Na3AlP2 (space group Ibam) | r2SCAN meta-GGA | formation energy: -0.7 eV per atom
La3Mg7Pt4 (space group C2/m) | r2SCAN meta-GGA | bulk modulus: 69 GPa
Si1−xGex (x = 0.75)/Si1−xGex (x = 0.46875) heterostructure, coherently strained to (001)-oriented Si0.25Ge0.75 | HSE06 + spin-orbit coupling | electron barrier from the first layer into the second: -0.292 eV | hole barrier from the first layer into the second: 0.175 eV | calculated first layer's gap: 0.925 eV | calculated second layer's gap: 0.807 eV
KLiMoO4·H2O (space group Pbca) | HSE06 hybrid DFT | calculated least direct gap: 6.10 eV | calculated band gap with spin-orbit coupling: 6.08 eV
Zn2GeSiN4 (space group P21), C(N), Wyckoff position 2a at (0.44, 0.87, 0.39), chemical potentials set by the host's decomposition phases | r2SCAN with HSE06 band edges | formation energy with Fermi level in mid gap: 2.43 eV
HfB2 on InAlAs2(001) | r2SCAN with HSE06 band edges (remark: this method failed a lab check: a barrier's change between two contacts on one III–V crystal; this method failed a lab check: a barrier's change between two nitrides or other such compounds on Si or Ge) | electron barrier: 0.520 eV | hole barrier: 0.840 eV
BaCrSe2F (space group P21/m) | r2SCAN meta-GGA | highest phonon frequency: 483 cm-1 | highest longitudinal phonon frequency at gamma: 483 cm-1 | mean phonon frequency: 171 cm-1 | Debye temperature of the mean phonon frequency: 328 K | widest phonon gap: 107 cm-1 | zero point energy: 31.8 meV/atom
FeGe(OH)6 (space group P1) | revPBE+D3 (remark: D3 may have made this false) | spin moment of Fe: 3.42 μB
CdPbSeTe (space group P3m1), at 1.5 GPa | HSE06+D3(BJ) | calculated band gap: 0.3 eV
Ba2ZrSe2S2 (space group I4/mmm) | the study of doping limits (r2SCAN, against HSE06's band edges) | p-type doping limit above the valence-band top: 0.23 eV | n-type doping limit below the conduction-band bottom: -1.34 eV
La2PtGa7 (space group P4mm) | r2SCAN meta-GGA | formation energy: -0.8 eV per atom
KTaO3 (space group Pm-3m), +0.75% biaxial strain in the (110) plane | DFT (PBEsol) | calculated band gap: 2.0 eV [experimental value: unstrained KTaO3 (perovskite, Pm-3m): band gap = 3.5 eV (approximate)]
CaYCuSe2S (space group Cmcm) | r2SCAN meta-GGA | static dielectric constant: 17
PbY2CoO6 (space group P21/c) | r2SCAN+U | net magnetic moment: 0.0 μB per atom
TiNiC (space group P-62m) | HSE06 hybrid DFT | calculated band gap: 0.0 eV
Ta10Ge6B (space group P-31m) | r2SCAN meta-GGA | electrons per atom (filled shells, B 2p): 2.6 | band centre from the Fermi level (filled shells, B 2p): -3.68 eV